Formula  Symmetry  Case  Method  Remark  Result
ScGaO3  No. 194  -  DFT (r2SCAN)  -  magnetic moment 0.00 Bohr magnetons per atom
Hf2TiInB  No. 123  -  DFT (r2SCAN)  -  interband ε2 at 3 eV 22; interband ε2 at 5 eV 8.2
NiRhAl2  P4/mmm  -  DFT (r2SCAN)  -  E_f -0.90 eV atom⁻¹
YNb2Ga2  I4/mmm  -  DFT (r2SCAN)  -  Drude plasma energy ħΩ_p 4.90 eV; RMS Fermi velocity 4.12 ×10⁵ m/s; product of resistivity and mean free path 9.69 ×10⁻¹⁶ Ω m²; lowest Drude plasma frequency 4.29 eV; largest intraband plasma frequency 5.17 eV; figure of merit ρλ along the optimal transport axis 8.69 ×10⁻¹⁶ Ω m²
CoIrCl6  P1  -  r2SCAN+U+rVV10  -  μ0M 0.13 T; spin polarization at EF 99 %
Bi2CuHfS5  No. 36  -  r2SCAN+rVV10  -  electron occupation of the 6s subshell per bismuth atom 1.9; DOS-weighted average of E − EF over occupied Bi 6s states -11.41 eV; electron occupation of the 6p subshell per bismuth atom 2.3; electron occupation of the 3d subshell per copper atom 9.6; DOS-weighted average of E − EF over occupied Cu 3d states -3.04 eV; electron occupation of the 5d subshell per hafnium atom 2.7
rhombohedral Sb2Te3 (0001) on chalcopyrite-type CuPN2 (100)  -  -  r2SCAN+rVV10 with HSE06 band edges  -  valence-band edge of the film above that of the substrate 1.04 eV; conduction-band edge of the film above that of the substrate -2.03 eV
Rb3Mn2Br2Cl5  No. 139  -  r2SCAN+U+rVV10  -  energy above the ground-state hull 0.0 meV atom⁻¹; crystal density 3.43 g/cm3
Sc3ZrCu2  No. 99  -  DFT (r2SCAN)  -  μ0M 0.15 T; spin polarization at EF 32 %
normal spinel Mg2SnO4  Fd-3m  -  DFT (r2SCAN)  without LO-TO splitting  top zone-centre optical mode 726 cm-1
Sr2ZnIn2  No. 12  -  DFT (r2SCAN)  metallic, and in good metals electrons carry most of the heat  B/G 1.75; longitudinal acoustic velocity 3.48 km/s; transverse wave speed cT 1.98 km/s; vm 2.20 km/s; TD 210 K; κ_min 0.43 W/(m K)
Li2BaS2  No. 139  -  DFT (r2SCAN)  -  E_f -1.85 eV atom⁻¹
TaPtS2Se2  Cm  sheet, 3 layers  rVV10  -  cleavage energy Ecl 0.50 J/m²
Y3Ag2Ga  P-3m1  -  DFT (r2SCAN)  -  theoretical energy gap 0.00 eV
Sc4CS3  No. 139  -  r2SCAN+SOC  -  atomic volume 16.6 Å^3/atom
AsP  No. 11  -  r2SCAN+rVV10  -  maximum ρλ over the transport axes 329 ×10⁻¹⁶ Ω m²